| Compound | Symmetry | Functional | Result |
|---|---|---|---|
| tetragonal SrLa2Se2F4 | I4/mmm | DFT-PBEsol | lowest optical phonon at the zone centre (negative if imaginary) 65.88 cm⁻¹ |
| orthorhombic Bi2GeO5 | Cmc21 | DFT-r2SCAN | elastic constant (C11) 136 GPa; elastic constant (C12) 64.1 GPa; elastic constant (C13) 34.0 GPa; elastic constant (C22) 127 GPa; elastic constant (C23) 18.2 GPa; elastic constant (C33) 119 GPa |
| tetragonal Sr2NiPt3Sb4 | P-4m2 | DFT-HSE06 | calculated band gap 0.00 eV |
| monoclinic Zn2MnTa2O8 | C2/c | r2SCAN+U | rms displacement along one axis at 0 K (Zn) 0.043 Å; rms displacement along one axis at 0 K (Mn) 0.044 Å; rms displacement along one axis at 0 K (Ta) 0.028 Å; rms displacement along one axis at 0 K (O) 0.055 Å |